compound; symmetry; functional; result
CoSCl; C2/m; r2SCAN+rVV10; "volume of the conventional unit cell 210.3 Å³; number of atoms in the cell 12"
Ca3Pd8Zn; R3m; r²SCAN; "conventional cell volume (hexagonal axes) 654.1 Å³; number of formula units Z 3"
PdTl2H4; I4/mmm; r2SCAN+rVV10; "unit cell volume 209.2 Å³; number of formula units Z 2"
MgSnTe2; R-3m; LDA; "unit cell volume (hexagonal axes) 680.6 Å³; number of formula units Z 6"
Mg2ScTaO6; R3; HSE06; "volume of the conventional unit cell (hexagonal axes) 329.0 Å³; number of formula units Z 3; volume per atom 10.97 Å³"
fergusonite LuNbO4; C2/c; PET-MAD-S 1.6 (machine-learned potential); volume of the unit cell (Z = 4) 283.2 Å³
VRu2Zn; Fm-3m; SevenNet-0 (machine-learned potential); "volume of the conventional unit cell 218.2 Å³; number of atoms in the cell 16"
Ga6Te4SeS; Cm; PET-MAD-S 1.6+D3(BJ) (machine-learned potential); "cell volume V 686.8 Å³; number of formula units Z 2"
InScZnO4; R3m; SevenNet-l3i5 (machine-learned potential); "volume of the unit cell (hexagonal axes) 274.9 Å³; number of atoms in the cell 21; volume per atom 13.09 Å³"
GeSH2; Cm; r2SCAN+rVV10; "unit cell volume 150.4 Å³; number of formula units Z 2"
MgCdZn8Se10; P3m1; r²SCAN; "volume of the conventional unit cell 473.4 Å³; number of atoms in the cell 20; volume per atom 23.67 Å³"
TlCu2Se2; I4/mmm; r²SCAN; unit-cell volume (10 atoms) 212.8 Å³
Sr2CoPd3Zn4; P-4m2; PBEsol; "volume of the unit cell 187.4 Å³; number of atoms in the cell 10"
CuFeNbO6; P2_1; r2SCAN+U; "volume of the conventional unit cell 828.7 Å³; number of atoms in the cell 72; volume per atom 11.51 Å³"
M'-YTaO4; P2/c; PBE0; "cell volume V 147.1 Å³; number of atoms in the cell 12"
VPd2Cu; P4/mmm; MS1; volume of the unit cell (4 atoms) 53.49 Å³
C6H12Te2; P-1; HSE06+D3(BJ); "cell volume V (40 atoms) 452.8 Å³; volume per atom 11.32 Å³"
Mo3Cr3C4; Amm2; PBE; "volume of the conventional unit cell 197.6 Å³; number of atoms in the cell 20"
V2WSi5Ge; C2; MACE-MPA-0 (machine-learned potential); "cell volume V (Z = 2) 237.4 Å³; volume per atom 13.19 Å³"
IrPt; R-3m; r2SCAN+D4; cell volume (hexagonal axes, 12 atoms) 175.7 Å³
half-Heusler MgPtSb; -; PET-OMAD-S (machine-learned potential); conventional cell volume (12 atoms) 247.1 Å³
TlAlTe2; I4/mcm; r2SCAN+rVV10; volume of the unit cell (Z = 4) 495.4 Å³
Nb6PdGa; Pm-3; HSE06; unit cell volume (Z = 1) 136.8 Å³
perovskite CuSeO3; -; r2SCAN+rVV10; unit-cell volume (Z = 4) 228.8 Å³
BaHfSe3; P-1; r2SCAN+rVV10; "unit-cell volume 283.3 Å³; number of formula units Z 2; volume per atom 28.33 Å³"
Cd4ZnO5; R3m; r²SCAN; "cell volume (hexagonal axes) 465.7 Å³; number of formula units Z 3; volume per atom 15.52 Å³"
HgGa2S2; P-6m2; r²SCAN; conventional cell volume (5 atoms) 123.8 Å³
Ga2AlPSb2; P3m1; PBEsol; "conventional cell volume 155.6 Å³; number of atoms in the cell 6"
RbLu2ScO5; P-6m2; r2SCAN+rVV10; "cell volume 129.9 Å³; number of atoms in the cell 9"
TaW3Si8; C2/m; PBEsol; "unit-cell volume 327.8 Å³; number of formula units Z 2"
Ta2Pt2In; I4/mmm; PBEsol; "cell volume 175.1 Å³; number of formula units Z 2"
Sn2ZnO3; Cmm2; r2SCAN+D3(BJ); "cell volume (Z = 4) 406.7 Å³; volume per atom 16.95 Å³"